Computed values

1. TiP2O6F2 (space group P-3): r2SCAN+rVV10 geometric thickness of one layer (without vdW radii) 6.14 Å, single-layer strain on separation from the parent crystal -0.9 %, centre-to-centre layer separation in the crystal 6.33 Å, minimum interatomic separation between neighbouring layers 2.93 Å
2. Fe3Co3Ni2 (space group Fmmm): HSE (remark: doubtful: it includes the strain energy of another functional's geometry) E_f -0.1 eV atom⁻¹
3. Ni2CoTe2 (space group Ibam): r²SCAN worst-axis ρ_0λ 21.9 ×10⁻¹⁶ Ω m²
4. Ba2Cu2STeSe (space group Cm), +1% biaxial strain in the (001) plane: HSE lowest optical-branch frequency at the BZ center (negative for an imaginary mode) 49.59 1/cm
5. CrB-type YSi, under uniaxial strain of -0.8% in the [100] direction: HSE average DOS within approximately ±0.2 eV of the Fermi level 0.419 states/eV per atom, average v_F 5.561 10⁵ m/s, strain-induced change in total energy 0.614 meV per atom, uniaxial tensile stress (negative in compression) -1.146 GPa
6. Au2NiSn (space group P4/nmm): vdW-DF-C09 average DOS within approximately ±0.2 eV of the Fermi level 0.569 states/eV per atom
7. ZnTa2O6 (space group P42/mnm), at 300 K: r²SCAN 3rd-order/2nd-order force ratio in percent for thermal displacements with classical statistics 15, percentage share of four-phonon interactions in the scattering of heat-conducting phonons 14, percentage contribution of tunneling to thermal conductivity 15
8. V10CuAg (space group C2/m): rMS-RPBEl (remark: doubtful: it includes the strain energy of another functional's geometry) formation energy referenced to the Cmmm phases of V5Ag and V5Cu 6.533 meV per atom
9. Rb2NaAs (space group P6_3/mmc): HSEsol electron effective mass 0.13 m_0
10. BiAlTeCl4 (space group I-4): r²SCAN powder SHG coefficient 1.65 pm/V, d_max for E(2ω) ∥ E(ω) 2.26 pm/V, Miller's rule coefficient Δ 0.064 pm/V
11. Cs2HgCl4 (space group Pnma): GGA-PBEsol calculated smallest direct band-gap energy E_g,dir 2.97 eV
12. MgCdSi2P4 (space group I-4): GGA-PBEsol speed of sound (longitudinal, polycrystalline) 6.374 km s⁻¹, polycrystalline shear wave velocity 3.393 km s⁻¹, θ_D from elastic constants 410.2 K
13. (101) Ba2Rh surface (space group P4_2/mnm), t_film = 7.7 Å: MS-PBEl electron work function 1.9 eV
14. Au4AlSn5 (space group C2/m): r²SCAN worst-axis ρ_0λ 29.9 ×10⁻¹⁶ Ω m²
15. ferroelectric orthorhombic ZrO2: r2SCAN shifted to the HSE06 gap lowest photon energy with direct absorption coefficient α_dir ≥ 1 μm⁻¹ 5.81 eV, calculated optical absorption onset relative to E_g 0.31 eV, lowest photon energy with direct absorption coefficient α_dir ≥ 10 μm⁻¹ 6.09 eV, direct contribution to the absorption coefficient at 589 nm 0.00 per μm, ideal solar cell efficiency η (thickness L = 0.5 μm, direct absorption) 0.0 %
16. Sc3Rh2Si3 (space group Cmcm): r²SCAN principal EFG component V_zz at the Rh site 4.67 ×10²¹ V/m², quadrupole asymmetry parameter for rhodium 0.99
17. AgCoO2 (space group P6_3/mmc), interstitial Co (Co_i): r2SCAN with HSE06 band edges no. of unpaired e⁻ (charge +1) 4, no. of unpaired e⁻ (charge 0) 5
18. Cs2Ni3Se4 (space group Fmmm): r2SCAN+rVV10 energy above hull (E_hull) 0.0 meV per atom, cohesive energy 3.79 eV atom⁻¹, ρ_calc 5.38 g/cc
19. Zr4CrZn3 (space group P4/mmm): r²SCAN absorption cross section per particle volume (C_abs/V) for a small sphere immersed in water, 400 to 700 nm 12 μm²/μm³, absorption cross section per particle volume (C_abs/V) for a small sphere immersed in water, 700 to 1350 nm 4.7 μm²/μm³
20. Ag5Au5Sn2 (space group C2/m): r²SCAN mean Bader charge on silver atoms 0.13 e, mean Bader charge on gold atoms -0.40 e, mean Bader charge on tin atoms 0.66 e
21. amorphous Ge–As–Se (35 at.% Ge, 28 at.% As and 37 at.% Se): r2SCAN+rVV10 (remark: a learned potential made the glass) dielectric constant (electronic part) 12.3, static dielectric constant 20.4
22. orthorhombic Bi2SiO5(100)/M'-type GdTaO4(001): r2SCAN+rVV10 d_min (film–substrate) 2.16 Å
23. CsNiOs2O8 (space group P-1): HSE calculated spin-resolved band gap (one channel) 3.91 eV
24. NbOBr2 (space group C2): r2SCAN+rVV10 and r2SCAN (remark: signs depend on the cell's orientation) d34 -4.8 pC/N, d36 1.3 pC/N